Calculated properties

CuNiLa (space group Pmma) by r2SCAN → real relative permittivity (n² − k²) at 633 nm -5.5, Im(ε) at 633 nm 20
ZrCo3Si2 (space group P6/mmm) by r2SCAN → real relative permittivity (n² − k²) at 633 nm 2.4, Im(ε) at 633 nm 20
RuCo$_{3}$La$_{2}$P$_{4}$ (space group P$\bar{4}$m2) by r2SCAN → real relative permittivity (n² − k²) at 633 nm 1.8, Im(ε) at 633 nm 20
NiBaGe$_{3}$ (space group Cmcm) by r2SCAN → real relative permittivity (n² − k²) at 633 nm -1.6, Im(ε) at 633 nm 17
AlCuRhZr (space group F$\bar{4}$3m) by r2SCAN → real relative permittivity (n² − k²) at 633 nm 8.2, Im(ε) at 633 nm 9.9
MoV$_{2}$Ti$_{4}$ (space group R$\bar{3}$m) by r2SCAN → real relative permittivity (n² − k²) at 633 nm -1.8, Im(ε) at 633 nm 19
Al$_{6}$AuRu$_{5}$ (space group Immm) by r2SCAN → real relative permittivity (n² − k²) at 633 nm 3.7, Im(ε) at 633 nm 9.0
Ni$_{2}$Sc$_{3}$Ge$_{3}$ (space group Cmcm) by r2SCAN → real relative permittivity (n² − k²) at 633 nm 5.0, Im(ε) at 633 nm 18
GaAg$_{6}$Mg$_{2}$ (space group P4$_{2}$/mnm) by r2SCAN → real relative permittivity (n² − k²) at 633 nm -16, Im(ε) at 633 nm 12
SnNi$_{2}$U (space group Fm$\bar{3}$m) by r2SCAN → real relative permittivity (n² − k²) at 633 nm 2.9, Im(ε) at 633 nm 18
Zn$_{2}$PtTi$_{2}$ (space group I4/mmm) by r2SCAN → real relative permittivity (n² − k²) at 633 nm 1.3, Im(ε) at 633 nm 21
Sn$_{2}$BaAs$_{2}$ (space group R$\bar{3}$m) by r2SCAN+rVV10 → real relative permittivity (n² − k²) at 633 nm 20, Im(ε) at 633 nm 15
Ag$_{3}$Cu$_{2}$Y$_{3}$ (space group P$\bar{6}$2m) by r2SCAN → real relative permittivity (n² − k²) at 633 nm -4.2, Im(ε) at 633 nm 11
SnRh$_{3}$Ba$_{3}$ (space group Cmcm) by r2SCAN → real relative permittivity (n² − k²) at 633 nm 1.6, Im(ε) at 633 nm 16
GaBa$_{6}$Br$_{5}$ (space group C2/m) by r2SCAN+rVV10 → real relative permittivity (n² − k²) at 633 nm -0.34, Im(ε) at 633 nm 5.2
C36 NbZn2 (space group P63/mmc) by r2SCAN → real relative permittivity (n² − k²) at 633 nm -0.82, Im(ε) at 633 nm 20
Au$_{2}$Cu$_{8}$Ge (space group C2/m) by r2SCAN → real relative permittivity (n² − k²) at 633 nm -13, Im(ε) at 633 nm 15
Pt$_{2}$La$_{5}$Ge$_{5}$ (space group C2/m) by r2SCAN → real relative permittivity (n² − k²) at 633 nm 3.9, Im(ε) at 633 nm 15
Pd$_{5}$Sb$_{2}$ (space group P6$_{3}$cm) by r2SCAN → real relative permittivity (n² − k²) at 633 nm -5.7, Im(ε) at 633 nm 17
RhCuZn3 (space group Cmcm) by r2SCAN → real relative permittivity (n² − k²) at 633 nm -7.9, Im(ε) at 633 nm 12
Ta3Nb5 (space group P4/mmm) by r2SCAN → real relative permittivity (n² − k²) at 633 nm -2.1, Im(ε) at 633 nm 12
NiAs-type PtSb by r2SCAN → real relative permittivity (n² − k²) at 633 nm -15, Im(ε) at 633 nm 18
Cu$_{5}$PdY$_{6}$ (space group Cmmm) by r2SCAN → real relative permittivity (n² − k²) at 633 nm -2.7, Im(ε) at 633 nm 6.1
MoCr (space group Imma) by r2SCAN → real relative permittivity (n² − k²) at 633 nm 4.3, Im(ε) at 633 nm 47
GaZr$_{2}$P (space group Cmcm) by r2SCAN → real relative permittivity (n² − k²) at 633 nm 4.7, Im(ε) at 633 nm 15
Sn$_{4}$PtNi$_{3}$La$_{2}$ (space group P$\bar{4}$m2) by r2SCAN → real relative permittivity (n² − k²) at 633 nm -2.7, Im(ε) at 633 nm 15
Bi$_{4}$Pd$_{15}$La (space group P4/mmm) by r2SCAN → real relative permittivity (n² − k²) at 633 nm -4.6, Im(ε) at 633 nm 33
Y$_{3}$Sr$_{2}$Te$_{6}$ (space group C2/m) by r2SCAN+rVV10 → real relative permittivity (n² − k²) at 633 nm 6.9, Im(ε) at 633 nm 0.42
BiPtBa (space group Imma) by r2SCAN+rVV10 → real relative permittivity (n² − k²) at 633 nm 2.9, Im(ε) at 633 nm 11
BaMgPd2 (space group R-3m) by r2SCAN → real relative permittivity (n² − k²) at 633 nm 0.37, Im(ε) at 633 nm 8.1
GaAgSc$_{2}$ (space group Fm$\bar{3}$m) by r2SCAN → real relative permittivity (n² − k²) at 633 nm 2.7, Im(ε) at 633 nm 16
Ir$_{2}$CaGe$_{2}$ (space group I4/mmm) by r2SCAN → real relative permittivity (n² − k²) at 633 nm 3.6, Im(ε) at 633 nm 15